First-principles data

crystal & symmetry & system & functional & remark & result \\
\hline
Cu$_2$MgCl$_4$ & #39 & at 0.5 GPa & r2SCAN0 & - & computed E$_g$ (direct) 3.903 eV \\
SrIn(PO$_4$)$_2$ & #12 & - & DFT-r2SCAN & metallic, and in good metals electrons carry most of the heat & ratio of bulk modulus to shear modulus 1.84; longitudinal wave velocity 5.17 km/s; transverse wave speed c$_T$ 2.90 km/s; average sound speed v$_{avg}$ 3.23 km/s; Debye temperature 400 K; κ$_{min}$ 1.1 W/mK \\